With r2SCAN, we obtain for Tm$_2$H$_4$S (R$\bar{3}$m) an electron occupation of the 5d subshell per thulium atom of 2.0, a thulium 5d band centre (filled states only, valence band top at zero) of -4.37 eV, an electron occupation of the 1s subshell per hydrogen atom of 1.2, a hydrogen 1s band centre (filled states only, valence band top at zero) of -4.54 eV, an electron occupation of the 3p subshell per sulfur atom of 4.7 and a sulfur 3p band centre (filled states only, valence band top at zero) of -3.92 eV. With r2SCAN+U, we obtain for CsFeCr2O8 (P-3) an electron occupation of the 2p subshell per oxygen atom of 4.7 and an oxygen 2p band centre (filled states only, valence band top at zero) of -2.14 eV. With r2SCAN+rVV10, we obtain for C$_{11}$H$_{13}$N$_3$O$_8$ (P$\bar{1}$) an electron occupation of the 2p subshell per nitrogen atom of 3.6 and a nitrogen 2p band centre (filled states only, valence band top at zero) of -4.44 eV. With r2SCAN, we obtain for Ti$_3$Al$_2$Sn (Cmmm) an electron occupation of the 3d subshell per titanium atom of 3.0, a mean energy of the filled titanium 3d states measured from the Fermi level of -1.45 eV, an electron occupation of the 3p subshell per aluminum atom of 2.4, a mean energy of the filled aluminum 3p states measured from the Fermi level of -3.26 eV, an electron occupation of the 5s subshell per tin atom of 1.3 and a mean energy of the filled tin 5s states measured from the Fermi level of -8.45 eV. With r2SCAN, we obtain for Ag2CuGaS4 (I-4) an electron occupation of the 4d subshell per silver atom of 9.7, a mean energy of the filled silver 4d states measured from the Fermi level of -3.59 eV, an electron occupation of the 3d subshell per copper atom of 9.5, a mean energy of the filled copper 3d states measured from the Fermi level of -2.45 eV, an electron occupation of the 4s subshell per gallium atom of 1.0 and a mean energy of the filled gallium 4s states measured from the Fermi level of -8.18 eV. Calculations on SrCoAl$_2$ (Cmcm) with r2SCAN yield an electron occupation of the 3d subshell per cobalt atom of 8.1, a mean energy of the filled cobalt 3d states measured from the Fermi level of -1.41 eV, an electron occupation of the 3p subshell per aluminum atom of 2.5 and a mean energy of the filled aluminum 3p states measured from the Fermi level of -2.60 eV. With r2SCAN+U, we obtain for Y$_2$CoGeO$_6$ (P2$_1$/c) an electron occupation of the 4d subshell per yttrium atom of 1.2, an yttrium 4d band centre (filled states only, valence band top at zero) of -3.42 eV, an electron occupation of the 3d subshell per cobalt atom of 7.2, a cobalt 3d band centre (filled states only, valence band top at zero) of -2.63 eV, an electron occupation of the 4s subshell per germanium atom of 0.6 and a germanium 4s band centre (filled states only, valence band top at zero) of -8.02 eV. Calculations on Ba6Se3I2 (C2/m) with r2SCAN+rVV10 yield an electron occupation of the 5p subshell per barium atom of 6.0, a mean energy of the filled barium 5p states measured from the Fermi level of -14.87 eV, an electron occupation of the 4p subshell per selenium atom of 5.4, a mean energy of the filled selenium 4p states measured from the Fermi level of -3.80 eV, an electron occupation of the 5p subshell per iodine atom of 5.7 and a mean energy of the filled iodine 5p states measured from the Fermi level of -5.55 eV. Calculations on C$_4$H$_2$CsN$_3$O$_4$ (P2$_1$/c) with r2SCAN+rVV10 yield an electron occupation of the 2p subshell per nitrogen atom of 3.3, a nitrogen 2p band centre (filled states only, valence band top at zero) of -4.36 eV, an electron occupation of the 1s subshell per hydrogen atom of 0.5 and a hydrogen 1s band centre (filled states only, valence band top at zero) of -8.46 eV. Calculations on PdPt$_2$Sn$_4$ (C2/m) with r2SCAN yield an electron occupation of the 5p subshell per tin atom of 2.5 and a mean energy of the filled tin 5p states measured from the Fermi level of -3.41 eV. Calculations on BaRuRhP2 (I-4m2) with r2SCAN yield an electron occupation of the 5p subshell per barium atom of 6.0, a mean energy of the filled barium 5p states measured from the Fermi level of -14.32 eV, an electron occupation of the 4d subshell per ruthenium atom of 7.5, a mean energy of the filled ruthenium 4d states measured from the Fermi level of -3.31 eV, an electron occupation of the 4d subshell per rhodium atom of 8.3 and a mean energy of the filled rhodium 4d states measured from the Fermi level of -3.82 eV. With r2SCAN, we obtain for Ti2AuGa2 (P4/mbm) an electron occupation of the 3d subshell per titanium atom of 2.9, a mean energy of the filled titanium 3d states measured from the Fermi level of -1.60 eV, an electron occupation of the 5d subshell per gold atom of 9.5, a mean energy of the filled gold 5d states measured from the Fermi level of -5.60 eV, an electron occupation of the 4s subshell per gallium atom of 1.2 and a mean energy of the filled gallium 4s states measured from the Fermi level of -7.43 eV.